Task: estimate the r2SCAN meta-GGA result for Na$_5$Nd$_4$Si$_4$O$_{16}$F (I$\bar{4}$, No. 82).
Answer: isochoric specific heat capacity (298 K) 0.519 J/g·K

Task: estimate the r²SCAN+rVV10 result for HgCd$_2$Se$_3$ (Cc, No. 9).
Answer: isochoric specific heat capacity (298 K) 0.218 J/g·K

Q: What does r2SCAN meta-GGA give for CsPO$_2$F$_2$ (cesium difluorophosphate) (Pnma, No. 62)?
A: The isochoric specific heat capacity (298 K) is 0.471 J/g·K.

Q: What does r²SCAN+rVV10 give for Zn$_2$TeSe (R3m, No. 160)?
A: The isochoric specific heat capacity (298 K) is 0.283 J/g·K.

Task: estimate the r²SCAN+rVV10 result for Ca3Te2S (P-3m1).
Answer: isochoric specific heat capacity (298 K) 0.350 J/g·K

Q: What does r2SCAN meta-GGA give for Ag3(AsO4)2 (P21/c)?
A: The isochoric specific heat capacity (298 K) is 0.416 J/g·K.

Q: What does r²SCAN+U give for CsCr(CO3)2 (R-3)?
A: The isochoric specific heat capacity (298 K) is 0.506 J/g·K.

Task: estimate the r²SCAN+U result for K$_2$Mn(SeO$_4$)$_2$·2H$_2$O (P$\bar{1}$, No. 2).
Answer: isochoric specific heat capacity (298 K) 0.696 J/g·K

Q: What does r2SCAN meta-GGA give for KYBeF$_6$ (P2$_1$/m, No. 11)?
A: The isochoric specific heat capacity (298 K) is 0.722 J/g·K.

Q: What does r²SCAN+rVV10 give for Ca$_3$Bi$_2$Te$_6$ (R$\bar{3}$m, No. 166)?
A: The isochoric specific heat capacity (298 K) is 0.205 J/g·K.

Q: What does r2SCAN meta-GGA give for Na$_2$CaV$_4$O$_{12}$ (P4/nbm, No. 125)?
A: The isochoric specific heat capacity (298 K) is 0.729 J/g·K.

Q: What does r2SCAN meta-GGA give for LiSr$_3$SbO$_6$ (R$\bar{3}$c, No. 167)?
A: The isochoric specific heat capacity (298 K) is 0.463 J/g·K.